hybrid DFT (HSE06) run on NbPd2Cu in P4/mmm finished: lowest zone-centre optic mode frequency (negative when imaginary) = 106.2 cm^-1
optPBE-vdW run on tetragonal YAu₂Si₂ in No. 139 finished: lowest zone-centre optic mode frequency (negative when imaginary) = 40.09 cm^-1
AM05 run on monoclinic Rb₂SnF₂Cl₄ in No. 12 finished: lowest zone-centre optic mode frequency (negative when imaginary) = -57.40 cm^-1
DFT (PBEsol) run on monoclinic CuIrS₂ in No. 11 finished: lowest zone-centre optic mode frequency (negative when imaginary) = 75.87 cm^-1
DFT (PBEsol) run on trigonal Ba₃NbFe₂S₉ in No. 164 finished: lowest zone-centre optic mode frequency (negative when imaginary) = 38.76 cm^-1
PBEsol0+SOC run on orthorhombic ordered Mg₀.₅Cd₀.₅S₀.₂₅Te₀.₇₅ in No. 25 finished: lowest zone-centre optic mode frequency (negative when imaginary) = 37.18 cm^-1
DFT (r2SCAN) run on rhombohedral Pb₃Sn₂S₂Se₃ in No. 160 finished: lowest zone-centre optic mode frequency (negative when imaginary) = -35.36 cm^-1
PET-MAD-S 1.6 (machine-learned potential) run on orthorhombic Cu₂In₄BiSbTe₄ in No. 21 finished: lowest zone-centre optic mode frequency (negative when imaginary) = 35.77 cm^-1
MACE-MPA-0 (machine-learned potential) run on monoclinic SrCu₂NiF₈ in No. 10 (remark: not the ground state; doubtful) finished: lowest zone-centre optic mode frequency (negative when imaginary) = -183.4 cm^-1
hybrid DFT (HSE06) run on chalcopyrite CuInTe₂, ε_biax = -1.5% in the (110) plane, all other strains zero finished: lowest zone-centre optic mode frequency (negative when imaginary) = 49.03 cm^-1
DFT (r2SCAN) run on orthorhombic Pb₃Se₄ in No. 55 finished: lowest zone-centre optic mode frequency (negative when imaginary) = 17.12 cm^-1
DFT (PBEsol) run on tetragonal Y₂BiO₂ in No. 139 finished: lowest zone-centre optic mode frequency (negative when imaginary) = 61.97 cm^-1
PET-OMat-S (machine-learned potential) run on rhombohedral ordered Mg₀.₄Cd₀.₂Zn₀.₄S in No. 160 finished: lowest zone-centre optic mode frequency (negative when imaginary) = 33.16 cm^-1
DFT (PBEsol) run on TiO in P-6m2 finished: lowest zone-centre optic mode frequency (negative when imaginary) = 464.5 cm^-1
DFT (PBEsol) run on insoluble anhydrite (CaSO₄), [100] axis strained uniaxially by -1.6% finished: lowest zone-centre optic mode frequency (negative when imaginary) = 61.72 cm^-1, lattice thermal conductivity (κxx + κyy + κzz)/3 at 300 K = 5.143 W/mK, isotropic average of the lattice thermal conductivity tensor at 300 K in the absence of isotopic disorder = 5.180 W/mK [lab value: unstrained CaSO4 (CaSO4 II (anhydrite), Cmcm): thermal conductivity 4.757 W/(m K)]
DFT (r2SCAN) run on monoclinic InAl₂P₂Bi in No. 8 finished: lowest zone-centre optic mode frequency (negative when imaginary) = 58.07 cm^-1, lattice thermal conductivity (κxx + κyy + κzz)/3 at 300 K = 15.73 W/mK, isotropic average of the lattice thermal conductivity tensor at 300 K in the absence of isotopic disorder = 15.75 W/mK
hybrid DFT (HSE06) run on SrZnTeO5 in C2/c finished: lowest zone-centre optic mode frequency (negative when imaginary) = 61.48 cm^-1
DFT (PBEsol) run on monoclinic ordered CdSiP₁.₅Sb₀.₅ in No. 5 finished: lowest zone-centre optic mode frequency (negative when imaginary) = 52.63 cm^-1
r²SCAN+D4 run on Mg2C in Fm-3m, +2.25% biaxial strain in the (110) plane finished: lowest zone-centre optic mode frequency (negative when imaginary) = 353.9 cm^-1, mean electronic dielectric constant ε∞ = 8.000, polarization-averaged long-wavelength refractive index = 2.828
PET-OMAD-S (machine-learned potential) run on trigonal In₆P₃AsSb₂ in No. 156 finished: lowest zone-centre optic mode frequency (negative when imaginary) = 24.20 cm^-1, lattice thermal conductivity (κxx + κyy + κzz)/3 at 300 K = 6.156 W/mK, κL (⊥ c, 300 K) = 7.007 W/mK, c-axis κ_lat at 300 K = 4.456 W/mK, isotropic average of the lattice thermal conductivity tensor at 300 K in the absence of isotopic disorder = 6.171 W/mK
vdW-DF3-opt2 run on ZnCdHg2Te4 in P-42m finished: lowest zone-centre optic mode frequency (negative when imaginary) = 11.77 cm^-1
DFT (r2SCAN) run on rhombohedral KRb₂InCl₆ in No. 148 finished: lowest zone-centre optic mode frequency (negative when imaginary) = 35.18 cm^-1, mean electronic dielectric constant ε∞ = 2.504, polarization-averaged long-wavelength refractive index = 1.582, birefringence Δn (ne − no) = 0.006
DFT (PBEsol) run on cubic Mg₄ZnCd₃Hg₄ in No. 215, in the Mg₄ZnCd₃In₄ lattice finished: lowest zone-centre optic mode frequency (negative when imaginary) = 22.37 cm^-1
SevenNet-l3i5+D3(BJ) (machine-learned potential) run on orthorhombic BaSnZr₂O₆ in No. 44 finished: lowest zone-centre optic mode frequency (negative when imaginary) = -25.92 cm^-1
PET-MAD-S 1.6 (machine-learned potential) run on monoclinic ordered Cs₀.₅Rb₀.₅SnF₃ in No. 6, in the CsRbGe₂F₆ lattice finished: lowest zone-centre optic mode frequency (negative when imaginary) = 43.79 cm^-1
DFT (r2SCAN) run on RbAgSnCl6 in P312, on the lattice of CsAgSnCl6 finished: lowest zone-centre optic mode frequency (negative when imaginary) = 27.25 cm^-1
MACE-MPA-0 (machine-learned potential) run on tetragonal CaTi₂Ir₂ in No. 139 finished: lowest zone-centre optic mode frequency (negative when imaginary) = 91.35 cm^-1
r²SCAN+rVV10 run on monoclinic SnSeS₄ in No. 10, under 8 GPa finished: lowest zone-centre optic mode frequency (negative when imaginary) = 35.29 cm^-1
DFT (PBEsol) run on hexagonal LiVTe₂ in No. 194, (0001)-plane biaxial strain: +2% finished: lowest zone-centre optic mode frequency (negative when imaginary) = 37.17 cm^-1
SevenNet-0 (machine-learned potential) run on Gd3ScO in Pm-3m, at 3 GPa (remark: not the ground state) finished: lowest zone-centre optic mode frequency (negative when imaginary) = -129.0 cm^-1
GFN1-xTB (tight binding) run on Ru, [11-20] axis strained uniaxially by -3% finished: lowest zone-centre optic mode frequency (negative when imaginary) = 153.5 cm^-1
PET-OMat-S (machine-learned potential) run on tetragonal ZnSn₄SeTe₄ in No. 107 finished: lowest zone-centre optic mode frequency (negative when imaginary) = -81.51 cm^-1